First-principles data

- AgCd2InO4 (I-42m): PBEsol cell volume V 257.1 Å³, number of formula units Z 2
- Fe12As5 (R32): r²SCAN cell volume (hexagonal axes) 663.5 Å³, number of formula units Z 3
- Hf3ZrN4 (Cmmm): PBE unit-cell volume (16 atoms) 188.5 Å³
- Ca2AlTaO6 (R-3): r²SCAN unit-cell volume (hexagonal axes) 333.2 Å³, number of formula units Z 3
- YCo4Sn6 (I-42m): PBEsol unit cell volume (22 atoms) 405.3 Å³
- Au10SnBi (C2): MACE-MPA-0 (machine-learned potential) conventional cell volume 468.9 Å³, number of formula units Z 2
- LaIn3 (Pm-3m): r²SCAN unit cell volume 108.4 Å³, number of atoms in the cell 4, volume per atom 27.10 Å³
- Ba2TeSe (P4/mmm): HSE06 unit cell volume (4 atoms) 138.4 Å³
- MgNi4Ga3 (R-3m): PET-OMat-S (machine-learned potential) unit cell volume (hexagonal axes) 304.2 Å³, number of formula units Z 3
- InAl3As4 (P-43m): PBEsol unit cell volume 192.9 Å³, number of atoms in the cell 8
- Sn4Ge3C (P-43m): PET-MAD-S 1.6 (machine-learned potential) unit-cell volume 201.0 Å³, number of atoms in the cell 8
- Cd4Cu4S7Se (P3m1): PET-OMAD-S (machine-learned potential) volume of the unit cell (16 atoms) 332.3 Å³, volume per atom 20.77 Å³
- VPt3S8 (C2/m): r²SCAN+rVV10 unit cell volume 441.1 Å³, number of atoms in the cell 24
- 2H-TaS2: PBE+D3(BJ) unit cell volume (6 atoms) 110.5 Å³
- delta-TiN: LDA unit cell volume 73.26 Å³, number of formula units Z 4
- HfRuI4Br2 (C2/m): r²SCAN+D3(BJ) cell volume (Z = 2) 541.6 Å³, volume per atom 33.85 Å³
- MgCuZn2 (Cmmm): MACE-MPA-0 (machine-learned potential) unit cell volume (8 atoms) 119.8 Å³
- normal spinel Mg2SnO4: PBE volume of the unit cell (Z = 8) 650.9 Å³
- Lu10O11(SeO3)4 (Aea2): PBEsol unit-cell volume (Z = 4) 2025 Å³, volume per atom 13.68 Å³
- Sc5Pt4Hg (P4/mmm): r²SCAN volume of the unit cell (Z = 1) 184.4 Å³
- Sr2IrBiO6 (P-1): SevenNet-l3i5 (machine-learned potential) (remark: not the ground state) unit cell volume 147.8 Å³, number of atoms in the cell 10
- Cd2HfO4 (C2/m): r²SCAN+rVV10 cell volume V (Z = 2) 185.4 Å³, volume per atom 13.24 Å³
- SrC3 (C2/m): r²SCAN+rVV10 volume of the unit cell (32 atoms) 489.3 Å³
- NiPt5Cu4 (P4/mmm): PET-OMat-S (machine-learned potential) volume of the unit cell 137.2 Å³, number of atoms in the cell 10, volume per atom 13.72 Å³